r2SCAN predicts that Li2Ge2Se5 (Cmc21) has a cell volume of 914.4 Å³ and a number of atoms in the cell of 36.

PET-MAD-S 1.6 (machine-learned potential) predicts that In₃BSbPAs₂ (Cm, #8) has a cell volume (16 atoms) of 397.7 Å³.

r2SCAN+D3(BJ) predicts that HfTeSe (C2/m) has a cell volume (12 atoms) of 339.5 Å³.

rVV10 gives the indium aluminum telluride InAlTe₃ (Cmc2₁, #36) a cell volume (20 atoms) of 672.2 Å³.

r2SCAN predicts that Al₄Rh₂Ru₄NbTi (C2/m, #12) has a cell volume of 334.0 Å³ and a number of atoms in the cell of 24.

r2SCAN+rVV10 gives the molybdenum platinum telluride MoPt₂Te₆ (C2/m, #12) a cell volume (18 atoms) of 473.6 Å³.

r2SCANh predicts that double perovskite Ba2MnWO6 (Fm-3m) has a cell volume (40 atoms) of 549.6 Å³.

r2SCAN+rVV10 gives the scandium aluminum oxide Sc₆Al₂O (Fm3̄m, #225) a cell volume (36 atoms) of 683.1 Å³.

r2SCAN gives the Cu-In-Ga compound CuInGa (P4₂/mmc, #131) a cell volume of 110.6 Å³ and a number of formula units Z of 2.

r2SCAN predicts that Cu₃AsSe₃ (R3c, #161) has a cell volume (hexagonal axes, Z = 6) of 811.5 Å³.

PBEsol predicts that the cobalt nickel silicide CoNiSi₄ (R3̄m, #166) has a cell volume (hexagonal axes) of 227.6 Å³ and a number of atoms in the cell of 18.

r2SCAN predicts that the magnesium vanadium nitride MgV₄₇N₂₄ (Cm, #8) has a cell volume (144 atoms) of 1493 Å³.

PBEsol predicts that the Rh-Ga-Al compound RhGa₂Al₆ (P6̄2m, #189) has a cell volume of 145.7 Å³ and a number of formula units Z of 1.

r2SCAN gives PdHg2 (P4/mmm) a cell volume of 66.84 Å³ and a number of formula units Z of 1.

r2SCAN predicts that the Ni-Ag-Au-In compound Ni₇AgAu₄In₄ (P4̄3m, #215) has a cell volume (16 atoms) of 238.1 Å³ and a volume per atom of 14.88 Å³.

MACE-MPA-0 (machine-learned potential) predicts that Ba3N2 (C2/m) has a cell volume of 923.4 Å³ and a number of formula units Z of 6.